| Crystal | Symmetry | Case | observed | Functional | Remark | Result |
|---|---|---|---|---|---|---|
| SmMoO4F | P2_1/c | calculated at 600 K | - | DFT-r2SCAN | - | phonon frequency at 50% of cumulative κ_lat (grain size 100 nm) 53 1/cm; phonon frequency at 90% of cumulative κ_lat (grain size 100 nm) 791 1/cm |
| Cs3Ho2Br9 | R-3c | at 300 K | - | r²SCAN+rVV10 | - | phonon frequency at 50% of cumulative κ_lat (grain size 100 nm) 24 1/cm; phonon frequency at 90% of cumulative κ_lat (grain size 100 nm) 145 1/cm |
| Tl2TiBr2F4 | I4/mmm | - | - | DFT-r2SCAN | - | energy above the convex hull 59 meV/atom; atomization energy per atom 4.06 eV per atom; crystallographic density Dx 5.74 g/cm3; SOC-corrected formation energy -2.351 eV per atom |
| trigonal MgO2H2 (0001)/trigonal MgCl2 (0001) | - | - | - | r²SCAN+rVV10 | - | interfacial work of separation 0.190 J m-2; smallest cross-interface atomic separation 2.41 Å; potential step due to the interface dipole 0.0332 eV |
| HfTaW2Si2 | Fmm2 | - | - | HSE12 | - | N(E) within ~0.4 eV of EF 0.471 states/eV per atom |
| anosovite-type Ta3N5 (001) on a monoclinic PbTi3O7 (100) substrate | - | - | - | r²SCAN+rVV10 with HSE06 band edges | - | hole barrier from Ta3N5 into PbTi3O7 1.85 eV; electron barrier from PbTi3O7 into Ta3N5 0.801 eV |
| K2UNp2Se6 | C2/m | - | - | r²SCAN+rVV10 | - | n-type DOS effective mass 3.6 mₑ; CB effective density of states at 300 K 1.7e+20 cm⁻³; energy separation to the next conduction band of the same spin 0.42 eV; effective mass of holes 6.1 mₑ; m*_DOS,h 11 mₑ; NV (300 K) 9e+20 cm⁻³ |
| Sc6Ge2BiSe3 | C2/m | - | - | DFT-r2SCAN | - | volume 22 Å³ per atom |
| YTc2 | Fd-3m | - | - | DFT-r2SCAN | - | net magnetic moment μ 0.0 Bohr magnetons per atom |
| Ag3Au3O4 | R-3m | - | - | PET-OMat-S (machine-learned potential) | without LO-TO splitting | maximum zone-center phonon frequency (no LO-TO splitting) 592 1/cm |
| TaNb2Mo3 | P4/mmm | - | - | WC | - | N(E) within ~0.2 eV of EF 0.608 states/eV per atom |
| Y2PtAl6Si4 | R-3m | - | - | DFT-r2SCAN | - | shear modulus G 54.8 GPa; modulus of elasticity in tension 137 GPa; Poisson's ratio 0.25; crystallographic density Dx 4.25 g/cm3; bulk modulus of elasticity 92.0 GPa; A^U 0.22 |
| Ge2S3Br2 | P-1 | - | - | r²SCAN+rVV10 | - | n-type DOS effective mass 0.90 mₑ; CB effective density of states at 300 K 2.1e+19 cm⁻³; energy separation between the two lowest conduction bands 0.09 eV; effective mass of holes 7.3 mₑ; m*_DOS,h 7.6 mₑ; NV (300 K) 5.3e+20 cm⁻³ |
| LaTi2O5 | Pmmn | (0 1 0) surface, O termination above Ti | - | DFT-r2SCAN | - | vertical relaxation of surface oxygen (negative towards the centre of the slab) 0.03 Å |
| cubic SrPd2 (110)/zircon-type HfSiO4 (101) | - | - | - | r²SCAN+rVV10 | - | smallest cross-interface atomic separation 2.43 Å; potential step due to the interface dipole 0.242 eV |
| P21/c Co2Al9(101) on P63/mmc PtSb(10-10) | - | - | - | r²SCAN+rVV10 | - | interfacial work of separation 2.04 J m-2; smallest cross-interface atomic separation 2.39 Å; Φ(Co2Al9) − Φ(PtSb) -0.43 eV |
| Ag(001) on SiO2(0001) (quartz structure) | - | - | Ag on SiO2 (amorphous): Schottky barrier for electrons = 4.2 eV (film, SiO2 electron affinity taken as 0.9 eV, C-V) | r²SCAN+rVV10 with HSE06 band edges | - | barrier height ΦBn 1.83 eV |
| CsCuO2 | Cmcm | - | - | evGW0 | - | calculated band gap Eg 3.8 eV |
| NbTi5C6 | P-3m1 | -1.5% uniaxial strain along [0001] | - | HISS | - | calculated band gap Eg 0.0 eV |
| BaLa2O4 | Cmcm | calculated at 300 K | - | DFT-r2SCAN | - | lattice component of thermal conductivity (κl) 3.3 W m-1 K-1; κL (isotopically pure) 3.3 W m-1 K-1; phonon thermal conductivity for a grain size of 100 nm 2.7 W m-1 K-1; phononic thermal diffusivity 1.7 mm²/s; ρc_v 2.01 MJ/(m³ K); heat-capacity-weighted mean anharmonic linewidth relative to frequency (%) 4.3 |
| Sr3Ce2ZrN6 | C2/m | - | - | DFT-r2SCAN | - | energy above the convex hull 9 meV/atom; atomization energy per atom 5.42 eV per atom; crystallographic density Dx 6.12 g/cm3 |
| Tl3Y2CrS6 | C2/m | - | - | DFT-r2SCAN | - | energy above the convex hull 51 meV/atom; atomization energy per atom 4.37 eV per atom; crystallographic density Dx 5.88 g/cm3; SOC-corrected formation energy -1.353 eV per atom |
| MgCd2Zn4O7 | Cm | - | - | DFT-HSE06 | - | minimum first-shell distance around O 2.067 Å; longest center-to-vertex distance in the O coordination polyhedron 2.328 Å |
| ZnPtIrO6 | P-31c | - | - | DFT-r2SCAN | - | band gap pressure coefficient -8.8 meV/GPa; calculated dE_g/d ln V 1.23 eV; calculated aV (lowest direct gap) 1.13 eV; volume scaling exponent of the magnetic moment 0.46; bulk modulus of elasticity 139 GPa |
| Nb4W3Mo2 | P-3m1 | - | - | DFT-r2SCAN | - | enthalpy of formation -0.1 eV per atom |
| alpha-tantalum metal | - | - | - | DFT-PBE | - | net magnetic moment μ 0.0 Bohr magnetons per atom |
| K4AgAt3 | Cmmm | - | - | r²SCAN+rVV10 | - | VB1–VB2 splitting 1.62 eV |
| Ca6MoWO12 | R-3 | - | - | DFT-PBEsol | doubtful | average electron effective mass 4.33 mₑ |
| ZrMnRh2 | Fm-3m | - | - | DFT-r2SCAN | - | interband imaginary permittivity ε″ at 0.5 eV 51; interband imaginary permittivity ε″ at 0.75 eV 43; interband imaginary permittivity ε″ at 1 eV 36; interband imaginary permittivity ε″ at 1.25 eV 35; interband imaginary permittivity ε″ at 1.5 eV 23; interband imaginary permittivity ε″ at 2 eV 17 |
| Zn4BeS5 | I-4m2 | H interstitial, Δμ at the growth limit of lowest defect ΔHf | - | r²SCAN with HSE06 band edges | - | formation energy E_f of the defect with charge +1 for a Fermi level at the top of the valence band 0.49 eV; formation energy E_f of the defect with charge 0 for a Fermi level at the top of the valence band 3.06 eV; formation energy E_f of the defect with charge -1 for a Fermi level at the top of the valence band 4.82 eV |
| KAgMo6S6 | P-6 | (21-30) surface | - | DFT-r2SCAN | perhaps lowered by a distortion | surface energy per unit area 0.3 J m-2 |
| BaHf(PO4)2 | C2/m | - | - | DFT-r2SCAN | - | energy above the convex hull 0.0 meV/atom; atomization energy per atom 6.26 eV per atom; crystallographic density Dx 4.70 g/cm3; SOC-corrected formation energy -3.102 eV per atom |